tetragonal Hg2SeTe (space group #123) by DFT-PBE => conventional cell volume 108.4 Å³, number of formula units Z 1
rhombohedral Ga3B2P5 (space group #160) by DFT (LDA) => volume of the unit cell (hexagonal axes, Z = 3) 487.6 Å³
tetragonal CuV (space group #123) by DFT-HSE06 => conventional cell volume 24.84 Å³, number of atoms in the cell 2
cubic platinum digermanide (PtGe2) (space group #225) by DFT-HSE06 => cell volume V 216.6 Å³, number of atoms in the cell 12
half-Heusler CdLiP (space group #216) by HSE06+D3 => conventional cell volume 212.8 Å³, number of atoms in the cell 12
tetragonal Zn3LiPd2Y6 (space group #107) by GAM => volume of the conventional unit cell 565.4 Å³, number of atoms in the cell 24, volume per atom 23.56 Å³
monoclinic Tl2YLaS4 (space group #10) by DFT-PBEsol => conventional cell volume (8 atoms) 212.4 Å³
Gd2C (space group R-3m) by r2SCAN+rVV10 => unit-cell volume (hexagonal axes, 9 atoms) 208.2 Å³
tetragonal SnZnIrRu (space group #99) by DFT-PBEsol => unit cell volume 59.47 Å³, number of formula units Z 1
triclinic Sn2K2TeSe5 (space group #1) by DFT-r2SCAN => volume of the unit cell 344.2 Å³, number of atoms in the cell 10
tetragonal Fe2CdSiP (space group #107) by DFT-HSE06 => unit cell volume (Z = 2) 132.7 Å³
MoRh4Pt2 (space group P1) by DFT-r2SCAN => cell volume 201.0 Å³, number of atoms in the cell 14, volume per atom 14.36 Å³
half-Heusler CuMgSb by DFT (LDA) => volume of the conventional unit cell (Z = 4) 230.5 Å³
cubic ZnCo4Sc (space group #216) by rev-vdW-DF2 => conventional cell volume (24 atoms) 300.8 Å³, volume per atom 12.53 Å³
orthorhombic Ru2PAs (space group #26) by DFT-PBE => unit-cell volume (8 atoms) 117.9 Å³
YLuCl6 (space group Fm-3m) by PET-MAD-S 1.6 (machine-learned potential) => cell volume V 1141 Å³, number of formula units Z 4
orthorhombic AuRh2La2 (space group #65) by DFT-r2SCAN => cell volume (Z = 2) 232.2 Å³
tetragonal Ga5RuY (space group #123) by DFT-r2SCAN => volume of the unit cell (Z = 1) 126.0 Å³, volume per atom 18.00 Å³
Na4CdHgSn2Se8 (space group P-42m) by DFT-HSE06 => volume of the conventional unit cell 413.3 Å³, number of formula units Z 1
rhombohedral lanthanum aluminum oxide (LaAlO3) (space group #146) by DFT-PBEsol => cell volume (hexagonal axes, 30 atoms) 371.1 Å³
orthorhombic MnCr2 (space group #63) by r2SCAN+rVV10 => cell volume V (Z = 4) 131.6 Å³
tetragonal Rh4Co3Li (space group #139) by DFT-r2SCAN => unit cell volume 204.0 Å³, number of formula units Z 2, volume per atom 12.75 Å³
monoclinic In2CuAgTeS3 (space group #8) by PET-MAD-S 1.6 (machine-learned potential) => unit cell volume 396.2 Å³, number of atoms in the cell 16
TiSiO4 (space group P21/c) by PET-MAD-S 1.6+D3(BJ) (machine-learned potential) => cell volume (12 atoms) 107.1 Å³, volume per atom 8.929 Å³